r²SCAN+rVV10 predicts that triclinic C<sub>20</sub>H<sub>20</sub>I<sub>2</sub>N<sub>8</sub> (P-1) has a cell volume (Z = 1) of 539.0 Å³ and a volume per atom of 10.78 Å³.